DFT results

Crystal  Symmetry  Method  Average volume per atom [Å³/atom]
NiS<sub>8</sub>V<sub>4</sub>  C2/m  DFT (r2SCAN)  16.9